Calculated properties

Compound & Symmetry & Case & Method & Remark & Result \\
\hline
SrYNi$_{2}$Ge$_{4}$ & Amm2, no. 38 & - & r2SCAN & - & mean interband ε″ (800–2500 nm) 24 \\
K2AgAs3Se6 & P21/c & Ge on As's site, site 4e at 0.39 0.17 0.51, in the growth that favours it most & r2SCAN+rVV10 with HSE06 band edges & - & formation energy (charge +1, Fermi level at VBM) 0.55 eV; formation energy (charge 0, Fermi level at VBM) 0.89 eV; formation energy (charge -1, Fermi level at VBM) 1.64 eV \\
SrSc$_{2}$HfO$_{6}$ & R$\bar{3}$, no. 148 & - & r2SCAN & doubtful & m$_{e}$* 1.54 m0 \\
C$_{24}$H$_{12}$Br$_{2}$F$_{8}$N$_{6}$O$_{2}$ & P$\bar{1}$, no. 2 & - & r2SCAN+rVV10 & - & theoretical E$_{g}$^dir 2.06 eV \\
PdRhSe4 & P2/m & - & r2SCAN+rVV10 & - & electronic DOS at the Fermi energy 0.27 per eV per atom \\
La$_{3}$FeC$_{4}$ & C2/m, no. 12 & - & r2SCAN & - & La 5d partial density of states at the Fermi level per eV per La atom 0.52; La 4f partial density of states at the Fermi level per eV per La atom 0.068; Fe 3d partial density of states at the Fermi level per eV per Fe atom 0.45; C 2p partial density of states at the Fermi level per eV per C atom 0.12 \\
SnTe & Cmcm, no. 63 & - & r2SCAN+rVV10 & - & ⟨V$_{Bader}$⟩(Sn) 26.3 Å^3; ⟨V$_{Bader}$⟩(Te) 37.0 Å^3 \\
Sc$_{2}$RuIr & P4/mmm, no. 123 & - & PBEsol & - & stiffness matrix element C13 113.8 GPa; stiffness matrix element C33 284.4 GPa; stiffness matrix element C44 68.81 GPa; Poisson's ratio (Hill) 0.307; longitudinal wave velocity of the polycrystalline aggregate 5.234 km/s; aggregate shear-wave velocity V$_{S}$ 2.763 km/s \\